Calculated properties

| compound | space group | theory | result |
|---|---|---|---|
| BaAg2Te2 | #2 | r2SCAN+rVV10 | V_zz(Ba) 3.14 ×10²¹ V/m²; asymmetry parameter of the electric field gradient at Ba 0.22; Ba NQCC (absolute value) 17.9 MHz; frequency of the uppermost Ba NQR line 9.05 MHz |
| BaMn(CO3)F2 | #176 | r2SCAN+U | O 2p electron count per atom (filled states) 4.9; mean energy of the filled oxygen 2p states measured from the valence band edge -4.50 eV; F 2p electron count per atom (filled states) 5.8; mean energy of the filled fluorine 2p states measured from the valence band edge -3.89 eV |